DFT results

K$_8$Li$_6$Be$_6$GeF$_{30}$ [Pm$\bar{3}$, no. 200] was studied in r²SCAN+rVV10 (remark: without LO-TO splitting), where its maximum zone-center phonon frequency (no LO-TO splitting) equals 894 1/cm.
Within r2SCAN, HfHF3 [R-3m] (remark: without LO-TO splitting) is found to have a maximum zone-center phonon frequency (no LO-TO splitting) of 1006 1/cm.
TiTa$_2$NbN$_4$ [I$\bar{4}$m2, no. 119] was studied in PBEsol (remark: without LO-TO splitting), where its maximum zone-center phonon frequency (no LO-TO splitting) equals 630 1/cm.
RbLiHfF$_6$ [Pnma, no. 62] was studied in r2SCAN (remark: without LO-TO splitting), where its maximum zone-center phonon frequency (no LO-TO splitting) equals 611 1/cm.